DFT results

Task: estimate the r2SCAN+U result for a randomly mixed alloy of CaCrAlO$_4$ (Pnma, No. 62).
Answer: theoretical density 4.42 g/cm3 and relative excess volume V^E/V$_{Vegard}$ 0.1 %

Task: estimate the r2SCAN result for Al$_2$FeTi (F-43m, No. 216) (T = 600 K).
Answer: cutoff frequency for 50% of the phonon heat transport in 100 nm grains 124 cm^-1 and cutoff frequency for 90% of the phonon heat transport in 100 nm grains 197 cm^-1

Task: estimate the r2SCAN result for YAl (Pbcm).
Answer: electronic density of states at the Fermi level N(E$_F$) 0.58 per eV per atom

Task: estimate the r2SCAN+D3(BJ)-ATM result for 2H delafossite CuO$_2$Y (ε_[0001] = +0.8%, uniaxial).
Answer: strain energy per atom 0.677 meV atom⁻¹ and σ$_{uniaxial}$ (tensile > 0) 1.794 GPa

Q: What does r2SCAN give for AgAl$_2$Y$_5$ (I4/mcm, No. 140)?
A: The formation energy from the elements is -0.30 eV/atom.

Task: estimate the r2SCAN result for Se$_2$Sn$_2$TiZr (P4mm, No. 99).
Answer: formation energy from the elements -0.77 eV/atom

Q: What does HSE06 give for the Sb$_{\mathrm{In}}$ defect (site 1 of 2) in In$_3$Te$_4$ (R-3m, No. 166) (1 of 12 replaced)?
A: The mean density of states in a window of roughly ±0.4 eV centred on E$_F$ is 0.242 states/eV per atom.

Q: What does PET-OMat-S (machine-learned potential) give for rock-salt rubidium hydride (Fm-3m, No. 225)?
A: The polycrystalline longitudinal sound velocity is 2.942 km s⁻¹, the polycrystalline shear wave velocity is 1.816 km s⁻¹ and the θ$_D$ from elastic constants is 197.1 K.

Q: What does r2SCAN+rVV10 give for O$_{12}$P$_2$STi$_2$ (Pc, No. 7)?
A: The formation energy from the elements is -2.55 eV/atom.

Q: What does PBEsol give for CuC2N3 (Pnma) (at 12 GPa) (remark: doubtful)?
A: The m$_h$* (harmonic average over directions) is 1.704 m₀.

Task: estimate the r2SCAN+U result for sidorenkite (sodium manganese carbonophosphate).
Answer: effective mass of electrons at an angle of 23° to the crystallographic a axis 0.56 m₀, m$_e$* along b 0.57 m₀ and effective mass m$_n$* for electrons 7° away from [101] 0.61 m₀

Q: What does r2SCAN+U give for BaBr$_6$CsNp (P-31c, No. 163)?
A: The EFG V$_{zz}$ (Cs) is 0.58 ×10²¹ V/m², the quadrupole asymmetry parameter for cesium is 0.00, the absolute value of the nuclear quadrupole coupling constant of cesium is 0.048 MHz, the highest Cs NQR frequency is 0.010 MHz, the EFG V$_{zz}$ (Ba) is 4.45 ×10²¹ V/m² and the quadrupole asymmetry parameter for barium is 0.00.